First-principles data

1. NiNb4P [P4/mcc]: r²SCAN SC gap 0.30 meV, relative spread of SC gap values 36 %, London penetration length 82 nm, coherence length ξ 120 nm, Sommerfeld constant γ including the electron-phonon factor (1 + λ) 16 mJ/(K² mol of formula units), total density of states at EF (spin up + spin down) 0.75 per eV per atom
2. PtNi3Te8 [C2/m]: r²SCAN+rVV10 L* (CIELAB colour) 85, CIELAB a* (+ red, − green) -1, CIELAB yellow-blue coordinate b* 7, chroma (C*ab) 7
3. LiTl3Br4 [Pmn21]: r²SCAN+rVV10 principal EFG component Vzz at the Li site 0.047 ×10²¹ V/m², electric field gradient asymmetry η at the lithium nucleus 0.15, Li quadrupolar coupling magnitude 0.045 MHz, highest Li NQR frequency 0.023 MHz
4. wurtzite GaN [P63mc], Ga vacancy, in the growth that favours it most: r²SCAN with HSE06 band edges formation energy with the Fermi level at midgap 7.10 eV
5. SnHg2Ag3CsAs4Te2Se10 [C2], temperature: 300: r²SCAN+rVV10 largest principal value of the r2SCAN BTE lattice thermal conductivity tensor at 300 K 0.30 W/m-K, mean κ_lat at 300 K with no phonon–isotope scattering (r2SCAN phonon BTE) 0.26 W/m-K, four-phonon contribution to the total scattering rate of heat-carrying phonons at 300 K (BTE, r2SCAN) 22.0 %, thermal-conductivity-weighted median phonon mean free path at 300 K from r2SCAN BTE calculations 8.1 nm, r2SCAN-BTE κl ∥ a at 300 K 0.26 W/m-K, lattice thermal conductivity along the b axis at 300 K (BTE, r2SCAN) 0.23 W/m-K
6. BaSiO3 [R-3m], point defect V_O, 18h position, fractional coordinates 0.14, 0.86, 0.56: DD-RSH-CAM (remark: further charges may be stable) double donor level (+2/+1) above Ev 4.92 eV, double donor level (+2/+1) below Ec 1.96 eV, donor level (+1/0) above Ev 4.97 eV, donor level (+1/0) below Ec 1.91 eV
7. Gd2OS2 [P2_1/c]: r²SCAN B0 93 GPa
8. FeMn3Si4 [R3]: r²SCAN magnetic moment 0.9 μB per atom
9. AlGa2Y2 [Immm]: r²SCAN principal EFG component Vzz at the Y site -0.65 ×10²¹ V/m², electric field gradient asymmetry η at the yttrium nucleus 0.82, principal EFG component Vzz at the Ga site -7.48 ×10²¹ V/m², electric field gradient asymmetry η at the gallium nucleus 0.53, Ga quadrupolar coupling magnitude 30.9 MHz, highest Ga NQR frequency 16.2 MHz
10. Co4Ni [I4/m]: r²SCAN (remark: metallic, and in good metals electrons carry most of the heat) carrier thermal conductivity LσT at 300 K calculated with PBEsol 330 W/m-K, B/G 2.52, compressional wave velocity 5.99 km/s, transverse sound velocity 3.05 km/s, mean acoustic wave velocity 3.42 km/s, Debye temperature 462 K, κL,min 1.4 W/m-K
11. GaYTl2I6 [R3]: r²SCAN+rVV10 heat of formation -1.0 eV per atom
12. Pu2NpPaS4 [P2/m]: r²SCAN nearest-neighbour Pa–S distance 2.79 angstrom, nearest-neighbour Np–S distance 2.80 angstrom, nearest-neighbour Pu–S distance 2.80 angstrom
13. perovskite-type Rh3YB [Pm-3m], (111) surface, terminated by half a layer of B over YRh3: r²SCAN average surface stress (fxx + fyy)/2 (positive in tension) 1.9 N/m
14. AlGa3AsSb3 [Pmm2], under biaxial strain of +2.4% in the (100) plane: SevenNet-0 (machine-learned potential) cell volume per atom 29 Å^3/atom
15. Sc2IrAl3 [P63/mmc]: r²SCAN rigidity modulus 94.4 GPa, Young modulus 228 GPa, negative ratio of transverse to axial strain 0.21, mass density 5.90 g/cm3, B 129 GPa, AU 0.10
16. PtZr2Si2 [Immm]: AM05 DOS within ~0.2 eV of EF 0.547 states/eV per atom
17. L10 PdMn [P4/mmm], (212) surface: r²SCAN electron work function 4.2 eV
18. Si0.09375Ge0.90625/Cd0.25Mg0.75S heterostructure (substrate: GaAs(110)): HSE06 + spin-orbit coupling hole barrier from Si0.09375Ge0.90625 into Cd0.25Mg0.75S 2.88 eV, computed energy gap of Si0.09375Ge0.90625 0.745 eV, computed energy gap of Cd0.25Mg0.75S 3.71 eV
19. AlLa [Cmcm], (110) surface, terminated by half a layer of La over La: r²SCAN electron work function 2.7 eV
20. Ti2Sc2O7 [Fd-3m], 4 GPa: GGA-PBEsol cell volume per atom 10 Å^3/atom
21. In3Co2Ti3 [P-62m]: r²SCAN maximum local spin magnetic moment μ_spin within a sphere 1.27 μB, mean spin splitting ⟨ΔEs⟩ of the filled bands (topmost 1 eV) 0.012 eV, splitting between spin-up and spin-down bands averaged over the bottom 1 eV of empty states 0.010 eV, maximum current spin polarization 0.0 %, energy of the lowest competing magnetic order relative to the lowest altermagnetic order 27 meV per magnetic atom
22. AlBiO3 [C2/m], +1% biaxial strain in the (001) plane: r²SCAN (remark: without LO-TO splitting) highest phonon wavenumber at q = 0 (without LO–TO splitting) 655 cm^-1
23. CaRhAl4Si2 [P4/mmm]: r²SCAN real part of the dielectric function at 633 nm 6.4, imaginary part of the dielectric constant at a wavelength of 633 nm 23
24. AlNi9Sc2 [P4/mmm]: r²SCAN ⟨q_Bader⟩(Sc) 1.50 e, ⟨q_Bader⟩(Ni) -0.56 e, ⟨q_Bader⟩(Al) 2.00 e
25. ScTiNi2 [P4/mmm], spin-orbit: if heavy: linear response in r²SCAN electron-phonon mass enhancement parameter λ 0.75
26. KAg2AsO4 [I-42m], gap: HSE06, wavelength: 589, thickness: 500: r²SCAN with independent particles and HSE06's gap, where absorption reaches 1 per μm (remark: by direct transitions alone, 1.01 eV above the indirect gap) absorption onset (α = 1 μm⁻¹) 2.89 eV
27. AlSCl [R3m], uniaxial [11-20] strain of +0.8%: r²SCAN+D3(BJ) cell volume per atom 23 Å^3/atom
28. Mo2Br8Cl [C2/m]: r²SCAN+U+rVV10 heat of formation -0.5 eV per atom
29. P63/mmc Mo2GaC(0001) on Fm-3m TiN(100): r²SCAN+rVV10 interface separation energy 2.86 J/m², minimum distance across the interface d_min 2.26 angstrom, work function of Mo2GaC minus that of TiN 1.95 eV
30. MgZn2Ga7 [Cmmm]: r²SCAN reflectance (λ = 450 nm) 81 %, reflectance (λ = 550 nm) 81 %, reflectance (λ = 633 nm) 81 %, reflectance (λ = 650 nm) 80 %
31. Sn2Al2Co2Mn2Sr [P4mm]: r²SCAN mass density 6.06 g/cm3, decomposition energy (negative if stable) 214 meV atom⁻¹, cohesive energy Ec 3.74 eV per atom, total DOS at the Fermi energy 0.43 per eV per atom
32. InAlS3 [P21/m]: r²SCAN+rVV10 E_exf (unrelaxed layer) 18.3 meV/Å², bulk interlayer spacing 9.38 angstrom, minimum interatomic separation between neighbouring layers 3.57 angstrom